First-principles data

| Compound | Space group | Theory | Result |
|---|---|---|---|
| CsPbLaF6 | Imm2 | r2SCAN meta-GGA | unit cell volume 340.2 Å³; number of atoms in the cell 18 |
| Au2ScRuO6 | P1 | r2SCAN meta-GGA | unit cell volume 1055 Å³; number of formula units Z 8 |
| InBC | P-6m2 | GGA-PBEsol | unit cell volume (Z = 1) 35.79 Å³; volume per atom 11.93 Å³ |
| NiV2 | Fm-3m | PET-OMat-S (machine-learned potential) | unit cell volume 174.2 Å³; number of formula units Z 4; volume per atom 14.51 Å³ |
| high-temperature clinoenstatite (magnesium metasilicate) | - | GGA-PBE | unit cell volume (Z = 8) 422.2 Å³ |
| PrTiO2N | Pna2_1 | GGA-PBE | unit cell volume (20 atoms) 248.6 Å³; volume per atom 12.43 Å³ |
| nadorite (PbSbO2Cl) | - | r2SCAN+rVV10 | unit cell volume 372.2 Å³; number of formula units Z 4; volume per atom 18.61 Å³ |
| Hf2Ag3B3 | Cmcm | r2SCAN meta-GGA | unit cell volume 2133 Å³; number of formula units Z 20 |